Calculated properties

Crystal	Space group	Method	Formation energy [eV/atom]
Hf2C	Fd-3m	r²SCAN	-0.8